Computed values

compound	symmetry	case	method	incompressibility [GPa]	experiment
zircon-type scandium orthoarsenate	-	-	DFT (PBEsol)	156	-
platinum monoboride (PtB)	I4/mmm, tetragonal	-	DFT (PBE)	189	-
Ta2AsP	Pc	-	DFT (PBEsol)	205	-
PbBe4O5	P-421m, tetragonal	-	r²SCAN+rVV10	68	-
Ti3ZnGa6	Cmmm	-	r2SCAN meta-GGA	116	-
Al4P3As	R3m, rhombohedral	-	PET-OMAD-S (machine-learned potential)	79	-
ZnSiN2	P3m1	-1% biaxial strain in the (10-10) plane	DFT (PBEsol)	199	-
HfNbCN	P3m1, trigonal	-	SevenNet-l3i5 (machine-learned potential)	295	-
NaCl-type strontium monotelluride	-	-	DFT (PBEsol)	36	bulk modulus 40 GPa
Na2MgGeS4	Pc, monoclinic	-	r²SCAN+rVV10	27	-
Mo3Ti	Pm-3n	-	DFT (PBEsol)	231	-
wurtzite cadmium monosulfide	-	-	DFT (PBEsol)	62	bulk modulus 62 GPa
Cd2P3Cl	C2/c, monoclinic	-	r2SCAN meta-GGA	49	-
silver metasilicate (Ag2SiO3)	Cmcm, orthorhombic	-	PET-OMAD-S (machine-learned potential)	71	-
defect chalcopyrite HgAl2Se4	-	-	DFT (PBEsol)	37	bulk modulus 66 GPa (defect chalcopyrite, second-order Birch-Murnaghan fit, high-pressure X-ray diffraction)
ScAlN2	C2/m	-	DFT-LDA	195	-
fcc hafnium metal	-	-	DFT (PBEsol)	108	Hf (hexagonal, P63/mmc): bulk modulus 110 GPa
Pb2ZnSTe2	P-3m1	-	DFT-LDA	60	-
InAlN2	P3m1	-	DFT (PBEsol)	162	-
TaZnAl	Imma, orthorhombic	-	r2SCAN meta-GGA	169	-
Na2Ti2TeO8	C2/m, monoclinic	-	r²SCAN+rVV10	81	-
hcp titanium	-	at a pressure of 5 GPa	DFT (PBEsol)	137	Ti (α (hcp), P63/mmc) at ambient pressure: bulk modulus 107.3 GPa (298 K, derived from measured elastic constants)
TiRh2Pd2	Cmmm, orthorhombic	-	r2SCAN meta-GGA	219	-
2H-copper indium oxide	-	-	DFT (PBEsol)	137	-
TiCoCu2	P4mm, tetragonal	-	DFT (PBEsol)	177	-
YZnAsO	P4/nmm	-	r2SCAN meta-GGA	83	-
GaBSb2	P-4m2	-	PET-OMAD-S (machine-learned potential)	69	-
MoNbSi	P3m1	-	r2SCAN meta-GGA	175	-
BaPbV2O6	I4mm, tetragonal	-	r²SCAN+U	63	-
Ba2CdPtO4	P4/mmm, tetragonal	-	r2SCAN meta-GGA	105	-
Hg4TeS3	P-43m, cubic	-	DFT-LDA	61	-
WNBr3	P21/m, monoclinic	-	r²SCAN+rVV10	14	-